- Cr3Pd12Zn [P4/mmm, tetragonal]: r2SCAN avg. Bader charge (Cr) 1.03 e, avg. Bader charge (Pd) -0.30 e, avg. Bader charge (Zn) 0.57 e
- CsIn2Br4 [C2, monoclinic]: r²SCAN+rVV10 avg. Bader charge (Cs) 0.84 e, avg. Bader charge (In) 0.89 e, avg. Bader charge (Br) -0.66 e
- Tl5Sn3Br12 [P-62m, hexagonal]: r²SCAN+rVV10 avg. Bader charge (Tl) 0.69 e, avg. Bader charge (Sn) 1.26 e, avg. Bader charge (Br) -0.60 e
- Ca2BiGaO6 [P21/c, monoclinic]: r2SCAN avg. Bader charge (Ca) 1.60 e, avg. Bader charge (Bi) 2.57 e, avg. Bader charge (Ga) 2.02 e, avg. Bader charge (O) -1.30 e
- BaPdRhO6 [P312, trigonal]: r2SCAN avg. Bader charge (Ba) 1.71 e, avg. Bader charge (Pd) 1.57 e, avg. Bader charge (Rh) 1.93 e, avg. Bader charge (O) -0.87 e
- Ti4TaAl3 [P4/mmm]: r2SCAN avg. Bader charge (Ti) 0.83 e, avg. Bader charge (Ta) -1.19 e, avg. Bader charge (Al) -0.71 e
- RhSe [Cmcm, orthorhombic]: r²SCAN+rVV10 avg. Bader charge (Rh) 0.11 e, avg. Bader charge (Se) -0.11 e
- Sc2Rh5CuSi2 [P4/mbm, tetragonal]: r2SCAN avg. Bader charge (Sc) 1.67 e, avg. Bader charge (Rh) -0.98 e, avg. Bader charge (Cu) 0.05 e, avg. Bader charge (Si) 0.76 e
- In5Ga5Bi [P-6m2, hexagonal]: r2SCAN avg. Bader charge (In) 0.22 e, avg. Bader charge (Ga) -0.15 e, avg. Bader charge (Bi) -0.34 e
- Na3ScSb2Te6 [C2/m, monoclinic]: r²SCAN+rVV10 avg. Bader charge (Na) 0.85 e, avg. Bader charge (Sc) 1.71 e, avg. Bader charge (Sb) 0.74 e, avg. Bader charge (Te) -0.95 e
- MnZn15 [P-6m2]: r2SCAN avg. Bader charge (Mn) 0.41 e, avg. Bader charge (Zn) -0.03 e
- LaAu2F8 [I422, tetragonal]: r2SCAN avg. Bader charge (La) 2.41 e, avg. Bader charge (Au) 1.38 e, avg. Bader charge (F) -0.65 e
- CoFeRhSe4 [P4122, tetragonal]: r2SCAN avg. Bader charge (Co) 0.62 e, avg. Bader charge (Fe) 0.89 e, avg. Bader charge (Rh) 0.36 e, avg. Bader charge (Se) -0.47 e
- CaBi2SnO6 [R3, rhombohedral]: r2SCAN avg. Bader charge (Ca) 1.59 e, avg. Bader charge (Bi) 1.90 e, avg. Bader charge (Sn) 2.52 e, avg. Bader charge (O) -1.32 e
- In3AsTeSe2 [Cm]: r²SCAN+rVV10 avg. Bader charge (In) 0.95 e, avg. Bader charge (As) -0.83 e, avg. Bader charge (Te) -0.51 e, avg. Bader charge (Se) -0.75 e
- Zr2(AsO4)2(SO4) [Cc, monoclinic]: r2SCAN avg. Bader charge (Zr) 2.81 e, avg. Bader charge (As) 2.96 e, avg. Bader charge (S) 4.16 e, avg. Bader charge (O) -1.31 e
- La4CO3 [P2/c, monoclinic]: r2SCAN avg. Bader charge (La) 1.62 e, avg. Bader charge (C) -2.07 e, avg. Bader charge (O) -1.47 e
- La2RhAgZn4 [Amm2, orthorhombic]: r2SCAN avg. Bader charge (La) 1.38 e, avg. Bader charge (Rh) -1.11 e, avg. Bader charge (Ag) -0.79 e, avg. Bader charge (Zn) -0.21 e
- Y4PS3 [I4/mmm]: r2SCAN avg. Bader charge (Y) 1.77 e, avg. Bader charge (P) -2.10 e, avg. Bader charge (S) -1.66 e
- Ca2PdPt4Sn3 [P-4m2, tetragonal]: r2SCAN avg. Bader charge (Ca) 1.44 e, avg. Bader charge (Pd) -0.40 e, avg. Bader charge (Pt) -1.04 e, avg. Bader charge (Sn) 0.56 e
- La12Fe6Ge [Im-3, cubic]: r2SCAN avg. Bader charge (La) 0.77 e, avg. Bader charge (Fe) -1.21 e, avg. Bader charge (Ge) -1.93 e
- Sr6Si2ON [Fm-3m]: r²SCAN+rVV10 avg. Bader charge (Sr) 1.34 e, avg. Bader charge (Si) -2.25 e, avg. Bader charge (O) -1.56 e, avg. Bader charge (N) -2.01 e
- CuZn [C2/m, monoclinic]: r2SCAN avg. Bader charge (Cu) -0.14 e, avg. Bader charge (Zn) 0.14 e
- V6CrMn [Amm2, orthorhombic]: r2SCAN avg. Bader charge (V) 0.25 e, avg. Bader charge (Cr) -0.56 e, avg. Bader charge (Mn) -0.95 e